Computed values

We ran r2SCAN on Ba2Ca6Pt in Fm-3m and found that its nearest neighbours (Ca–Pt) is 2.84 Å and its nearest neighbours (Ba–Ca) is 4.11 Å. We ran r2SCAN on chrysoberyl (beryllium aluminate) and found that its nearest neighbours (Be–O) is 1.57 Å and its nearest neighbours (Al–O) is 1.86 Å. When CsTl2Zn2Cl7 in R32, rhombohedral is calculated with r2SCAN+rVV10, the nearest neighbours (Zn–Cl) is 2.23 Å, the nearest neighbours (Tl–Cl) is 2.96 Å and the nearest neighbours (Cs–Cl) is 3.42 Å. We ran r2SCAN on CaMgTi2O6 in R3, rhombohedral and found that its nearest neighbours (Ti–O) is 1.86 Å, its nearest neighbours (Mg–O) is 2.07 Å and its nearest neighbours (Ca–O) is 2.26 Å. When Ca3In2O6 in Pmc21, orthorhombic is calculated with r2SCAN, the nearest neighbours (In–O) is 2.08 Å and the nearest neighbours (Ca–O) is 2.25 Å. When Cs2Pa(BO3)2 in R-3m, rhombohedral is calculated with r2SCAN, the nearest neighbours (B–O) is 1.38 Å, the nearest neighbours (Pa–O) is 2.28 Å and the nearest neighbours (Cs–O) is 3.06 Å. We ran r2SCAN on AgCuF3 in P21/c, monoclinic and found that its nearest neighbours (Cu–F) is 1.88 Å and its nearest neighbours (Ag–F) is 2.36 Å. When CsZn2SbBr8 in R-3, rhombohedral is calculated with r2SCAN+rVV10, the nearest neighbours (Zn–Br) is 2.32 Å, the nearest neighbours (Sb–Br) is 2.81 Å and the nearest neighbours (Cs–Br) is 3.87 Å. When Ti3Rh4Cu in R-3m, rhombohedral is calculated with r2SCAN, the nearest neighbours (Ti–Rh) is 2.53 Å and the nearest neighbours (Rh–Cu) is 2.68 Å. We ran r2SCAN on Bi2ZnS4 in C2/m, monoclinic and found that its nearest neighbours (Zn–S) is 2.30 Å and its nearest neighbours (Bi–S) is 2.59 Å. We ran r2SCAN on Ca2Rh4ZnGe3 in P-4m2, tetragonal and found that its nearest neighbours (Rh–Ge) is 2.43 Å, its nearest neighbours (Rh–Zn) is 2.48 Å and its nearest neighbours (Ca–Rh) is 3.19 Å. We ran r2SCAN+U on Ba2CoUO6 in Fm-3m, cubic and found that its nearest neighbours (U–O) is 2.08 Å, its nearest neighbours (Co–O) is 2.12 Å and its nearest neighbours (Ba–O) is 2.97 Å. We ran r2SCAN on RbHg2O2 in P-1, triclinic and found that its nearest neighbours (Hg–O) is 2.01 Å and its nearest neighbours (Rb–O) is 2.73 Å. We ran r2SCAN+U on Cs2PuCl4F2 in C2/m, monoclinic and found that its nearest neighbours (Pu–F) is 2.09 Å, its nearest neighbours (Pu–Cl) is 2.64 Å and its nearest neighbours (Cs–F) is 3.04 Å. When TiRhAu in Cmcm is calculated with r2SCAN, the nearest neighbours (Ti–Rh) is 2.52 Å and the nearest neighbours (Au–Au) is 2.77 Å. We ran r2SCAN on Sr4RhAg in C2/c, monoclinic and found that its nearest neighbours (Sr–Rh) is 3.07 Å and its nearest neighbours (Sr–Ag) is 3.28 Å. We ran r2SCAN on SrHf2F10 in C2/c and found that its nearest neighbours (Hf–F) is 1.97 Å and its nearest neighbours (Sr–F) is 2.47 Å. We ran r2SCAN on Ti2Se3 in C2/m, monoclinic and found that its nearest neighbours (Ti–Se) is 2.52 Å. We ran r2SCAN on La4AuAl12 in Im-3m, cubic and found that its nearest neighbours (Au–Al) is 2.73 Å, its nearest neighbours (Al–Al) is 2.85 Å and its nearest neighbours (La–Al) is 3.17 Å. When Cu2CrCl6 in P-1, triclinic is calculated with r2SCAN+U+rVV10, the nearest neighbours (Cr–Cl) is 2.34 Å and the nearest neighbours (Cu–Cl) is 2.37 Å. We ran r2SCAN on Ta4BC in P2/m, monoclinic and found that its nearest neighbours (Ta–C) is 2.20 Å and its nearest neighbours (Ta–B) is 2.22 Å. When MnTi(SO4)3 in R3c, rhombohedral is calculated with r2SCAN+U, the nearest neighbours (S–O) is 1.45 Å, the nearest neighbours (Ti–O) is 1.94 Å and the nearest neighbours (Mn–O) is 2.14 Å. We ran r2SCAN on ordered Mg0.5Zn0.5Ni2 in F-43m, cubic and found that its nearest neighbours (Ni–Ni) is 2.34 Å, its nearest neighbours (Mg–Ni) is 2.75 Å and its nearest neighbours (Ni–Zn) is 2.75 Å. We ran r2SCAN on Sr6MgCu2 in Immm, orthorhombic and found that its nearest neighbours (Cu–Cu) is 2.48 Å, its nearest neighbours (Sr–Cu) is 3.14 Å, its nearest neighbours (Mg–Cu) is 3.50 Å and its nearest neighbours (Sr–Mg) is 3.54 Å. When Ta2VF12 in P-1, triclinic is calculated with r2SCAN+U+rVV10, the nearest neighbours (Ta–F) is 1.85 Å and the nearest neighbours (V–F) is 2.06 Å. We ran r2SCAN on Pt2PdGe in Fmmm, orthorhombic and found that its nearest neighbours (Pt–Ge) is 2.49 Å and its nearest neighbours (Pd–Ge) is 2.51 Å. When PtZn5 in C2/m is calculated with r2SCAN, the nearest neighbours (Zn–Zn) is 2.69 Å and the nearest neighbours (Pt–Zn) is 2.70 Å. We ran r2SCAN on TiIrGe in P-6m2, hexagonal and found that its nearest neighbours (Ir–Ge) is 2.45 Å and its nearest neighbours (Ti–Ir) is 2.85 Å. When Ce4US5 in I4/m, tetragonal is calculated with r2SCAN, the nearest neighbours (U–S) is 2.85 Å and the nearest neighbours (Ce–S) is 2.87 Å. When NbCo4Ga in F-43m, cubic is calculated with r2SCAN, the nearest neighbours (Co–Co) is 2.36 Å, the nearest neighbours (Co–Ga) is 2.77 Å and the nearest neighbours (Nb–Co) is 2.77 Å. When Rb3SF in P4/mbm, tetragonal is calculated with r2SCAN+rVV10, the nearest neighbours (Rb–F) is 2.67 Å and the nearest neighbours (Rb–S) is 3.34 Å. We ran r2SCAN+rVV10 on Rb2ReBr5F in I4mm, tetragonal and found that its nearest neighbours (Re–F) is 1.95 Å, its nearest neighbours (Re–Br) is 2.50 Å and its nearest neighbours (Rb–Br) is 3.62 Å.